Calculated properties

We ran r2SCAN+U+rVV10 on CoWO7Se (P21/c, monoclinic) and found that its energy of formation is -1.45 eV/atom.
When AgZrMg2 (I4/mmm, tetragonal) is calculated with DFT-PBEsol, the energy of formation is -0.05 eV/atom.